Simulation summary

## ScMn3Si2 (No. 191)
r²SCAN results
E above hull: 89 meV per atom
cohesive energy per atom: 4.27 eV/atom
density of states at the Fermi energy: 0.43 per eV per atom
unenhanced Sommerfeld coefficient γ: 6.06 mJ/(mol K²)
ρ_calc: 5.00 g/cc